Simulation summary

DFT (r2SCAN) predicts that UTaB$_{4}$ (space group P6/mmm, no. 191) has a plasma frequency of 3.57 eV, a rms Fermi velocity of 3.78 ×10⁵ m/s, a resistivity times mean free path of 17.0 ×10⁻¹⁶ Ω m², a lowest plasma frequency of 2.50 eV, a highest plasma frequency of 4.00 eV and a resistivity times mean free path along best axis of 13.5 ×10⁻¹⁶ Ω m².
DFT (r2SCAN) predicts that the (103) surface of Sc2Mg2Ag (space group I4/mmm) (ending in half a plane of Ag over Sc) has a tensile surface stress averaged over directions of 0.7 N/m.
r²SCAN+rVV10 gives TaNiSe$_{2}$ (space group P2$_{1}$/c, no. 14) a resistivity times mean free path along worst axis of 105 ×10⁻¹⁶ Ω m².
r²SCAN+rVV10 predicts that HfZrS$_{2}$Te$_{2}$ (space group P3m1, no. 156) has a density of states within about 0.2 eV of the Fermi level of 0.119 states/eV per atom.
DFT (r2SCAN) predicts that Sc$_{4}$Pt$_{2}$Cu (space group R$\bar{3}$m, no. 166) has a plasma frequency of 3.29 eV, a rms Fermi velocity of 3.39 ×10⁵ m/s, a resistivity times mean free path of 16.5 ×10⁻¹⁶ Ω m², a lowest plasma frequency of 3.17 eV, a highest plasma frequency of 3.35 eV and a resistivity times mean free path along best axis of 16.4 ×10⁻¹⁶ Ω m².
DFT (r2SCAN) gives Li3TcH6 (space group Pnnm) a computed band gap of 0.00 eV.
DFT (r2SCAN) gives CaMg6Al (space group Amm2) a reflectance (450 nm) of 82 %, a reflectance (550 nm) of 81 %, a reflectance (633 nm) of 82 % and a reflectance (650 nm) of 82 %.
PBEsol+DMFT gives Co$_{2}$CuIn$_{2}$ (space group I4/mmm, no. 139) (uniaxially strained by +2.4% along [100], zero transverse strain) a largest lasting moment of a d shell in the paramagnet of 1.059 μB, a largest instantaneous moment of a d shell of 1.639 μB and a mass enhancement of the quasiparticles of 3.434.
r²SCAN+rVV10 gives a film of hexagonal ruthenium(10$\bar{1}$0) on hexagonal magnesium telluride (10$\bar{1}$0) a shortest distance across of 2.61 Å and an interface dipole of -0.0583 eV.
r²SCAN with HSE06 band edges predicts that Mo on Nb's site in Nb2P4O15 (space group P21) (site 2a at 0.22 0.98 0.9) (remark: Its formation energy is below zero at every Fermi level, so either the crystal takes up this defect in bulk, or a competing phase that would limit it isn't listed) has a unpaired electrons (charge +1) of 0.00 and a unpaired electrons (charge 0) of 1.
r²SCAN+rVV10 predicts that Sr5P4 (space group Cmce) has an energy above hull of 0.0 meV/atom, a cohesive energy of 3.96 eV/atom and a density of 3.76 g/cm³.
r²SCAN+rVV10 and r²SCAN predicts that KDyS$_{2}$ (space group R$\bar{3}$m, no. 166) has an electron Frohlich coupling of 1.93, an electron polaron binding of 71 meV, an electron polaron mass of 0.81 m_e, a hole Frohlich coupling of 2.24, a hole polaron binding of 83 meV and a hole polaron mass of 1.3 m_e.